DFT results

Experimentally, KTaO3 (Pm-3m) has an electron mass of 0.8 m_e (perovskite, density-of-states, Seebeck coefficient). r2SCAN predicts that cubic potassium tantalate has an electron effective mass of 0.46 m_e.